Computed values

| Crystal | Symmetry | Functional | Vzz at the Ta nucleus [×10²¹ V/m²] | ηQ(Ta) | Ta NQCC (absolute value) [MHz] | Highest-frequency Ta NQR line [MHz] | Vzz at the Ru nucleus [×10²¹ V/m²] | ηQ(Ru) |
|---|---|---|---|---|---|---|---|---|
| tetragonal YbTaRu2 | P4/mmm, no. 123 | r2SCAN | 1.40 | 0.00 | 108 | 23.0 | 2.16 | 0.00 |